Calculated properties

## MnCo4Ga5 in P4/mmm
DFT-r2SCAN results
remark: without LO-TO splitting
ω_max(Γ): 258 cm-1

## orthorhombic AuSn4 (001) on top of fluorite CaF2 (111)
r2SCAN+rVV10 results
remark: this method failed a lab check: work of separation
work of separation: 0.22 J m-2

## La3AlO6 in Cmc21, Mg on Al's site, in the growth that favours it most
r2SCAN with HSE06 band edges results
formation energy at the VBM for charge state +1: 1.46 eV
formation energy at the VBM for charge state 0: 1.50 eV
formation energy at the VBM for charge state -1: 2.48 eV

## Hf3Pt2SSe9 in P3m1
vdW-DF2 results
enthalpy of formation: -0.99 eV atom⁻¹